Computed values

formula  space group  theory  result
V4SbTe3  #194  r²SCAN+rVV10  largest site-resolved magnetic moment 2.45 μ_B; μ_0M_s 0.00 T; magnitude of the spin polarization at the Fermi level 0.00 %; energy of the lowest non-ferromagnetic order relative to the ferromagnetic state -105 meV per magnetic atom
SrS2  #15  r²SCAN+rVV10  magnitude of e²qQ/h at the S site 45.1 MHz; highest-frequency S NQR line 22.6 MHz
Ca2RhIr3Sb4  P-4m2  r2SCAN  formation energy from the elements -0.6 eV atom⁻¹
Cs4RhO4  C2/m  PBEsol  largest single-site spin moment (m_max) 1.351 μ_B